Task: estimate the r²SCAN result for SrGaGe (P63/mmc).
Answer: energy above hull 0.0 meV/atom, cohesive energy 3.47 eV/atom, states at Fermi level 0.33 per eV per atom, unenhanced Sommerfeld coefficient 2.34 mJ/(mol K²) and density 5.11 g/cm³

Q: What does r²SCAN give for Sr2Cu2S3 (C2/m)?
A: The vibrational entropy (50 K) is 29.4 J/(mol K), the vibrational entropy (100 K) is 88.2 J/(mol K), the vibrational entropy (200 K) is 181.3 J/(mol K), the vibrational entropy (298 K) is 244.3 J/(mol K), the vibrational entropy (600 K) is 362.6 J/(mol K) and the vibrational entropy (1000 K) is 450.8 J/(mol K).

Task: estimate the r²SCAN result for W2Li2O7 (P-1, #2).
Answer: isochoric heat capacity (50 K) 30 J/(mol K), isochoric heat capacity (100 K) 78 J/(mol K), isochoric heat capacity (200 K) 155 J/(mol K), isochoric heat capacity (298 K) 198 J/(mol K), isochoric heat capacity (600 K) 248 J/(mol K) and isochoric heat capacity (1000 K) 264 J/(mol K)

Task: estimate the r²SCAN result for Zn2Pd (Cmm2, #35).
Answer: energy above hull 4 meV/atom, cohesive energy 2.79 eV/atom, states at Fermi level 0.17 per eV per atom, unenhanced Sommerfeld coefficient 1.20 mJ/(mol K²) and density 9.39 g/cm³

Q: What does r²SCAN give for Cu3Sn with Pt on 6 of 30 Cu sites and Al on 2 of 10 Sn sites (remark: it fails the test of stability)?
A: The volume change on forming from the elements is -8.20 %, the heat of formation is -0.189 eV/atom and the energy above competing phases is 0.079 eV/atom.

Task: estimate the PBEsol+DMFT result for NbW (Fd-3m).
Answer: electronic heat capacity coefficient γ 2.934 mJ/(mol K²)

Task: estimate the r²SCAN result for TiPt6Cu3 (P21/m).
Answer: energy above hull 39 meV/atom, cohesive energy 5.49 eV/atom, states at Fermi level 0.53 per eV per atom, unenhanced Sommerfeld coefficient 12.5 mJ/(mol K²), density 16.46 g/cm³ and formation energy with spin-orbit coupling -0.426 eV/atom

Task: estimate the PBEsol+DMFT result for CuSrO2 (P4/mmm, #123) (same cell size and shape as SrAgO2).
Answer: electronic heat capacity coefficient γ 1.964 mJ/(mol K²)

Task: estimate the GGA-PBEsol result for PbCdCu2Te4 (I-42m, #121).
Answer: lowest optical phonon at the zone centre (negative if imaginary) 40.42 cm⁻¹, mean linear thermal expansion coefficient at 300 K 7.024 10⁻⁶/K, mean Grüneisen parameter at 300 K 0.753, heat capacity at constant pressure at 300 K 196.88 J/(mol K) and entropy at 298.15 K 368.24 J/(mol K)

Task: estimate the r2SCAN+rVV10 result for delafossite YbTlSe2.
Answer: energy above hull 0.0 meV/atom, cohesive energy 3.91 eV/atom, states at Fermi level 0.66 per eV per atom, unenhanced Sommerfeld coefficient 6.20 mJ/(mol K²), density 8.05 g/cm³ and formation energy with spin-orbit coupling -1.395 eV/atom

Q: What does r²SCAN give for IrV3Hf2 (R-3m, #166)?
A: The energy above hull is 0.0 meV/atom, the cohesive energy is 6.16 eV/atom, the states at Fermi level is 0.40 per eV per atom, the unenhanced Sommerfeld coefficient is 5.70 mJ/(mol K²), the density is 12.04 g/cm³ and the formation energy with spin-orbit coupling is -0.530 eV/atom.

Task: estimate the r²SCAN result for VAgS2 (C2/m, #12).
Answer: energy above hull 15 meV/atom, cohesive energy 4.17 eV/atom, states at Fermi level 0.12 per eV per atom, unenhanced Sommerfeld coefficient 1.16 mJ/(mol K²) and density 4.81 g/cm³

Q: What does r2SCAN, harmonic, at constant volume give for Ta2TiC2 (C2/c, #15)?
A: The harmonic heat capacity at 298 K by r2SCAN is 93.5 J/(mol K).

Task: estimate the r²SCAN result for MoAs2 (C2/m) (at 20 GPa).
Answer: lowest optical phonon at the zone centre (negative if imaginary) 159.3 cm⁻¹, mean linear thermal expansion coefficient at 300 K 4.743 10⁻⁶/K, mean Grüneisen parameter at 300 K 1.363, heat capacity at constant pressure at 300 K 68.43 J/(mol K) and entropy at 298.15 K 77.16 J/(mol K)

Q: What does PBEsol+DMFT give for RuTaGe (P-6m2, #187)?
A: The electronic heat capacity coefficient γ is 3.372 mJ/(mol K²).

Task: estimate the r2SCAN+rVV10 result for Bi2La6Sb3Te (C2/m, #12).
Answer: energy above hull 2 meV/atom, cohesive energy 4.98 eV/atom, states at Fermi level 0.23 per eV per atom, unenhanced Sommerfeld coefficient 6.5 mJ/(mol K²), density 6.87 g/cm³ and formation energy with spin-orbit coupling -1.527 eV/atom

Task: estimate the r²SCAN result for La4O4S3 (Amm2, #38).
Answer: isochoric heat capacity (50 K) 55 J/(mol K), isochoric heat capacity (100 K) 132 J/(mol K), isochoric heat capacity (200 K) 211 J/(mol K), isochoric heat capacity (298 K) 241 J/(mol K), isochoric heat capacity (600 K) 265 J/(mol K) and isochoric heat capacity (1000 K) 271 J/(mol K)

Task: estimate the r²SCAN result for Sn4IrNi3La2 (P-4m2, #115).
Answer: energy above hull 19 meV/atom, cohesive energy 4.79 eV/atom, states at Fermi level 0.53 per eV per atom, unenhanced Sommerfeld coefficient 12.4 mJ/(mol K²), density 8.99 g/cm³ and formation energy with spin-orbit coupling -0.590 eV/atom

Task: estimate the r²SCAN result for MoSi2-type ZnTi2.
Answer: vibrational entropy (50 K) 6.9 J/(mol K), vibrational entropy (100 K) 27.0 J/(mol K), vibrational entropy (200 K) 64.8 J/(mol K), vibrational entropy (298 K) 91.5 J/(mol K), vibrational entropy (600 K) 141.9 J/(mol K) and vibrational entropy (1000 K) 179.7 J/(mol K)

Task: estimate the harmonic phonons (r2SCAN+U+rVV10, with PBEsol+U's Born charges) result for CuBF5 (P21/c, #14).
Answer: ratio of the lowest phonon gap's upper edge to its lower (1 if there is no gap) by r2SCAN+U 1.19, zero-point energy by r2SCAN+U 76.8 meV per atom, vibrational entropy at 298 K by r2SCAN+U 148.4 J/(mol K) and harmonic heat capacity at 298 K by r2SCAN+U 125.3 J/(mol K)

Task: estimate the r2SCAN+rVV10 result for SnTiS3 (Pnma, #62).
Answer: isochoric heat capacity (50 K) 32.0 J/(mol K), isochoric heat capacity (100 K) 67.5 J/(mol K), isochoric heat capacity (200 K) 103.0 J/(mol K), isochoric heat capacity (298 K) 114.0 J/(mol K), isochoric heat capacity (600 K) 122.0 J/(mol K) and isochoric heat capacity (1000 K) 123.5 J/(mol K)

Q: What does r²SCAN give for Zn3RuZr2 (R-3m, #166)?
A: The energy above hull is 85 meV/atom, the cohesive energy is 4.06 eV/atom, the states at Fermi level is 0.55 per eV per atom, the unenhanced Sommerfeld coefficient is 7.86 mJ/(mol K²) and the density is 8.13 g/cm³.

Task: estimate the r2SCAN, harmonic, at constant volume result for Zr2Sc6N7 (Fm-3m, #225) (element: Zr).
Answer: harmonic heat capacity at 298 K by r2SCAN 290 J/(mol K)

Task: estimate the PBEsol+DMFT at 600 K with a fixed double counting result for Ni3CoSi8 (Pm-3m, #221).
Answer: magnetic ions' share of the states at the poorer edge of the gap by DMFT, taken as 0 if there is no gap or a wide band sets it 0.00 % and electronic heat capacity coefficient by DMFT 5 mJ/(mol K²)